formula	symmetry	system	functional	remark	result
Bi2O10Se3	#15	-	r²SCAN	-	bulk modulus K 35 GPa
Ag4HgGe2S7	Cc	-	r²SCAN	-	highest infrared-active longitudinal optical mode frequency 422 cm^-1
C4MoSi2W	#156	-	GGA-PBEsol	without LO-TO splitting	highest-frequency Γ mode without LO–TO splitting 816 cm^-1
BaO4Te	#60	-	r²SCAN	-	electron effective mass for density of states calculations 0.60 m_0; conduction band effective density of states N_c at 300 K 1.2e+19 cm^-3; ΔE to next CB 0.41 eV; valence-band hole effective mass 2.2 m_0; density of states effective mass of holes 2.1 m_0; VB effective density of states at 300 K 7.4e+19 cm^-3
Rb6Te4Zn	#186	-	r2SCAN+rVV10	-	Rb 4p orbital occupancy per atom 6.0; DOS-weighted average of E − E_VBM over occupied Rb 4p states -11.11 eV; Zn 3d orbital occupancy per atom 10; DOS-weighted average of E − E_VBM over occupied Zn 3d states -6.04 eV; Te 5s orbital occupancy per atom 1.8; DOS-weighted average of E − E_VBM over occupied Te 5s states -9.30 eV
AlAs8In7	#216	substitutional magnesium on the indium site, Wyckoff position 24g (0.0, 0.25, 0.25), chemical potential limit giving the lowest defect formation energy	r2SCAN+rVV10 with HSE06 band edges	-	formation energy (E_F = E_g/2) 0.52 eV
Si4Y5 (1 2 1) surface	#62	-	r²SCAN	-	specific surface energy 1.26 J/m²
film of hexagonal molybdenum ditelluride (0001) on tin monosulfide (100)	-	-	r2SCAN+rVV10 with HSE06 band edges	-	E_v(film) - E_v(substrate) -0.355 eV
O12Sc2W3	#60	electrons	r2SCAN + SOC	-	S (600 K, doping 1e+18 cm⁻³) -692 μV K⁻¹; S (600 K, doping 1e+19 cm⁻³) -493 μV K⁻¹; S (600 K, doping 1e+20 cm⁻³) -296 μV K⁻¹; S (600 K, doping 1e+21 cm⁻³) -110 μV K⁻¹
Sr3P6O6N8	P-3	O vacancy	DD-RSH-CAM	-	ε(2+/+) − E_v 1.53 eV; E_c − ε(2+/+) 5.84 eV; ε(+/0) − E_v 2.05 eV; E_c − ε(+/0) 5.32 eV
zinc gallate (110) with a zinc monoantimonide (010) overlayer	-	-	r2SCAN+rVV10	-	work of separation W_sep 0.92 J/m²; minimum interfacial distance 1.93 angstrom; dipole potential step across the interface -0.05 eV
GaInK2O4	#10	-	GGA-PBEsol	-	formation enthalpy -1.68 eV atom⁻¹
HfLa2O4	#8	-	r²SCAN	-	formation enthalpy -3.42 eV atom⁻¹
CaGeZn (10-10) surface	#189	d_slab = 11.9 Å	BEEF-vdW	-	density of states N(E) averaged over approximately E_F ± 0.2 eV 0.258 states/eV per atom
SnN2S2	C2/m	-	r2SCAN+rVV10 shifted to the HSE06 gap	-	calculated E_onset − E_g 0.53 eV; direct absorption edge (α = 10 μm⁻¹) 4.08 eV; direct-transition absorption coefficient α(589 nm) 0.00 per μm; maximum theoretical PV efficiency for a 0.5-micrometer-thick absorber (direct absorption only) 4.2 %
BaHgSe2	#26	substitutional nitrogen on the selenium site, Wyckoff position 2b at (0.5, 0.02, 0.28)	r2SCAN+rVV10 with HSE06 band edges	-	zero-phonon line for electron capture in charge state 0 0.88 eV; d_FC (electron capture, initial charge state 0) 0.46 eV; mean phonon energy ħω for electron capture at q = 0 17 meV; lower limit on the Huang–Rhys factor for electron capture by a center of charge 0 26.2; classical barrier for electron capture by multiphonon emission at a center of charge 0 0.10 eV; emission peak energy for radiative electron capture in charge state 0 0.42 eV